First-principles data

* RbNaAgCl3 (P21/m, #11): r²SCAN+rVV10 energy above the hull (EAH) 44 meV atom⁻¹, cohesive energy 3.17 eV atom⁻¹, ρ_calc 3.38 g/cm^3
* hexagonal NbN(10-10) deposited on orthorhombic In4Se3(010): r²SCAN+rVV10 with HSE06 band edges (remark: this method failed a lab check: a barrier's change between two metals on one substrate) Schottky barrier height for electrons 0.83 eV, Schottky barrier height for holes -0.21 eV
* Hg2GeBi4 (P3m1, #156): r²SCAN+rVV10 mean atomic volume 31.2 Å3/atom
* Sc5PdCu4 (P4/mmm, #123): DFT (r2SCAN) (remark: metallic, and in good metals electrons carry most of the heat) Pugh ratio (K/G) 2.31, P-wave velocity V_P 5.29 km s⁻¹, shear wave velocity 2.77 km s⁻¹, mean sound speed 3.10 km s⁻¹, Debye temperature 358 K, κ_min 0.91 W m⁻¹ K⁻¹